Calculations on Sb substituting for Mn in τ-MnAl in P4/mmm (1 in 16) with PET-OMat-S (machine-learned potential) yield a substitution energy E$_{sub}$ of 2.41 eV.

Calculations on the point defect Br$_\text{O}$ in modified-fluorite ruthenium oxide (substituted fraction x = 1/16) with SevenNet-0 (machine-learned potential) yield a substitution energy E$_{sub}$ of 3.88 eV.

Calculations on the point defect Ta$_\text{Zr}$ in ordered Hf$_{0.5}$Zr$_{0.5}$N in P-6m2, No. 187 (substituted fraction x = 1/9) with MACE-MPA-0 (machine-learned potential) yield a substitution energy E$_{sub}$ of 1.29 eV.

Calculations on Si substituting for Ge (4-fold site) in Sr2Pt4AlGe3 in P-4m2 (1 in 12) with LDA (remark: doubtful: it includes the strain energy of another functional's geometry) yield a substitution energy E$_{sub}$ of -0.43 eV.

Calculations on Au substituting for Mg (13-fold site) in Mg6RhAg in C2/m (1 in 24) with PET-OMat-S (machine-learned potential) (remark: doubtful: it relaxed to a cell whose proportions differ from the given one's by over 8%) yield a substitution energy E$_{sub}$ of -0.64 eV.

With r²SCAN, we obtain for Ge substituting for As (9-fold site) in YRu6As4 in P-6m2 (1 in 12) a substitution energy E$_{sub}$ of 0.26 eV.

Calculations on the point defect Ni$_\text{Au}$ in L11 AuCu (substituted fraction x = 1/16) with r²SCAN yield a substitution energy E$_{sub}$ of 0.15 eV.

With r²SCAN, we obtain for Fe substituting for Ni (8-fold site) in YbNi5 in P6/mmm (1 in 30) (remark: doubtful: it includes the strain energy of another functional's geometry) a substitution energy E$_{sub}$ of 0.18 eV.

Calculations on the point defect Ga$_\text{Fe}$ in Co$_{2}$FeSi in Fm-3m, No. 225 (substituted fraction x = 1/8) with GGA-PBEsol yield a substitution energy E$_{sub}$ of -0.17 eV.

Calculations on Lu substituting for Ta in α-Ta2C in P-3m1 (1 in 18) with PET-OMat-S (machine-learned potential) yield a substitution energy E$_{sub}$ of 1.10 eV.

With MACE-MPA-0 (machine-learned potential), we obtain for the point defect La$_\text{Ca}$ (site 2 of 3) in Ca$_{6}$Mg$_{2}$Sr in P4/mmm, No. 123 (substituted fraction x = 1/24) a substitution energy E$_{sub}$ of 0.31 eV.

Calculations on Si substituting for As (next to 1 Ca, 3 Y and 2 Zr) in CaY2ZrAs4 in P2/m (1 in 16) with GGA-PBEsol yield a substitution energy E$_{sub}$ of 1.91 eV.